DFT results

Q: What does r2SCAN give for the Ga_Sn defect (site 2 of 6) in Sn6C5Ge in #156 (1-in-18 replacement)?
A: The N(E) within ~0.4 eV of EF is 0.069 states/eV per atom.

Task: estimate the r2SCAN result for TaTiAl2 in #123 (m/n superlattice, m = 1, n = 1).
Answer: N(E) within ~0.4 eV of EF 0.606 states/eV per atom, Voigt–Reuss–Hill shear modulus 78.88 GPa, E_VRH 199.9 GPa, C11 297.7 GPa, C12 50.79 GPa and C13 93.28 GPa